Computed values

Sn₄Pt₂CaSr (#38) was studied in r2SCAN meta-GGA, where its DOS at EF with SOC equals 0.29 per eV per atom.

GaPt₂Sc₂ (#71) was studied in r2SCAN meta-GGA, where its DOS at EF with SOC equals 0.52 per eV per atom.

Within r2SCAN meta-GGA, Ti6PdPt (Pm-3) is found to have a DOS at EF with SOC of 0.80 per eV per atom.

Mn2CoSn3 (Cmmm) was studied in r2SCAN meta-GGA, where its DOS at EF with SOC equals 0.57 per eV per atom.

Within r2SCAN meta-GGA, W₄VNb (#123) is found to have a DOS at EF with SOC of 0.44 per eV per atom and a cohesive energy including spin-orbit coupling of 6.95 eV/atom.

Within r2SCAN meta-GGA, Pu5Ir3 (I4/mcm) is found to have a DOS at EF with SOC of 1.40 per eV per atom.

Ir₂YSi₂ (#139) was studied in r2SCAN meta-GGA, where its DOS at EF with SOC equals 0.35 per eV per atom and its cohesive energy including spin-orbit coupling equals 6.39 eV/atom.

CuPt₂Fe (#139) was studied in r2SCAN meta-GGA, where its DOS at EF with SOC equals 0.41 per eV per atom and its cohesive energy including spin-orbit coupling equals 5.01 eV/atom.